r²SCAN predicts that CsSc2ThTe2 (space group P4mm) has a total magnetic moment per formula unit of 0.00 μB. r²SCAN+U predicts that Ag2NiSnO4 (space group P2/m) has a net magnetic moment of 0.00 μB per formula unit.